First-principles data

Compound & Space group & System & Functional & Remark & Result & lab value \\
\hline
Cu$_5$Rh & P4/mmm, no. 123 & - & LDA & - & volume 11.3 Å³ per atom & - \\
CoMn$_7$ & Fm$\bar{3}$m, no. 225 & Ga at the Co position, 1/4 substitution & PBEsol+DMFT & - & largest lasting moment of a d shell in the paramagnet 0.876 μB; largest instantaneous moment of a d shell 2.199 μB & - \\
berndtite (stannic sulfide) & P$\bar{3}$m1, no. 164 & r2SCAN+rVV10 optimized structure & HISS & - & theoretical least direct gap 3.07 eV & smallest direct gap 2.88 eV (CdI2 type, single crystal, forbidden direct transitions, optical absorption) \\
C$_5$Ca$_4$FeNi$_2$ & C2/m, no. 12 & - & r²SCAN & - & bulk over shear modulus 2.32; longitudinal sound speed 6.11 km/s; transverse sound speed 3.20 km/s; mean sound speed 3.58 km/s; Debye temperature 424 K; minimum lattice thermal conductivity 1.1 W/(m K) & - \\
Co$_4$NiPt$_3$ & I4/mmm, no. 139 & - & r²SCAN & - & density 14.29 g/cm³; energy above competing phases 33 meV/atom; cohesive energy 5.17 eV/atom; states at Fermi level 0.71 per eV per atom & - \\
HfO$_2$ glass & - & C at the O position & HSE06 & this method failed its lab check; a learned potential made the glass; often metastable & standard deviation over sites of the transition level above valence band (+1/-1) 0.27 eV & - \\
CoIr$_6$Ru & P4/mmm, no. 123 & - & r²SCAN & - & resistivity times mean free path along worst axis 9.39 ×10⁻¹⁶ Ω m² & - \\
Pm-3m Na3OCl(110) on F-43m BeTe(110) & - & - & r2SCAN+rVV10 & - & work of separation 0.198 J/m²; shortest distance across 3.22 Å; interface dipole -0.551 eV & - \\
Au$_3$Ca/a-Al$_2$O$_3$ interface & - & - & r2SCAN with HSE06 band edges & a learned potential made the glass; doubtful & hole barrier 4.49 eV & - \\
Ag3MnO4 & C2/c & - & r2SCAN+U & - & elastic constant (C46) 6.0 GPa & - \\
Y9Cu2Pd22Au3 & P1 & far pair & r²SCAN & - & density of states within about 0.4 eV of the Fermi level 0.393 states/eV per atom; interaction energy of the pair (negative for attraction) 0.086 eV & - \\
InLaPt$_2$ & R$\bar{3}$m, no. 166 & - & r²SCAN & - & nearest neighbours (Pt–In) 2.75 Å; nearest neighbours (La–Pt) 3.09 Å & - \\
Ag$_3$FeO$_8$V$_2$ & C2/c, no. 15 & - & HSE06 & - & theoretical band gap 2.82 eV & - \\
Bi$_3$SbTe$_2$ & C2/c, no. 15 & - & r2SCAN+rVV10 & - & states at Fermi level with spin-orbit coupling 0.55 per eV per atom & - \\
BeZnSeTe & R3m & - & PET-OMat-S (machine-learned potential) & - & formation energy -0.57 eV per atom & - \\
α-Zn$_2$SiO$_4$(11$\bar{2}$0) on β-TeO$_3$(11$\bar{2}$0) & - & - & r2SCAN+rVV10 with HSE06 band edges & - & valence offset (film less substrate) 1.77 eV; conduction offset (film less substrate) 3.47 eV & - \\
plumbic oxide (PbO$_2$) & Pnnm, no. 58 & - & HSE06 & - & theoretical smallest direct gap 0.407 eV & - \\
C$_{20}$H$_{22}$O$_4$ & C2, no. 5 & - & r2SCAN+rVV10 & - & mean Bader basin volume (C) 9.1 Å³; mean Bader basin volume (H) 6.7 Å³; mean Bader basin volume (O) 17.6 Å³ & - \\
IrPd$_5$Zr$_6$ & Immm, no. 71 & - & r²SCAN & - & nearest neighbours (Zr–Pd) 2.79 Å; nearest neighbours (Zr–Ir) 2.80 Å & - \\
Sr2MnSi2O7 & P-421m & - & r²SCAN & - & largest atomic moment 3.99 μB; magnetisation 0.00 T; lead of parallel spins over the best other order -3 meV per magnetic atom & - \\
BCuS$_2$ & I$\bar{4}$2d, no. 122 & (1 0 2) surface plane & r²SCAN & - & surface energy 0.46 J/m² & - \\
MgMoN$_2$ & P6$_3$/mmc, no. 194 & - & r²SCAN & - & shear modulus 202 GPa; Young's modulus 483 GPa; Poisson ratio 0.20; density 6.38 g/cm³; hydrostatic bulk modulus 263 GPa; universal anisotropy index 0.08 & - \\
CoCu$_3$ & C2/m, no. 12 & (0 1 0) surface plane, 7.4 Å thick layer & PBEsol & - & density of states within about 0.2 eV of the Fermi level 0.852 states/eV per atom; spin polarisation near the Fermi level -57.04 %; largest spin moment on one atom 1.688 μB & - \\
BaClNO$_3$ & Pnma, no. 62 & missing O atom, crystallographic site 8d, x/a = 0.07, y/b = 0.55, z/c = 0.35 & DD-RSH-CAM & further charges may be stable & transition level above valence band (+2/+1) 1.34 eV; transition level below conduction band (+2/+1) 5.73 eV; transition level above valence band (+1/0) 2.21 eV; transition level below conduction band (+1/0) 4.86 eV & - \\